Simulation summary

[PET-OMat-S (machine-learned potential)] TiTe2 (titanium(IV) telluride) (space group Pa-3) (remark: doubtful: it includes the strain energy of another functional's geometry): energy relative to the 1T phase = 294.4 meV per atom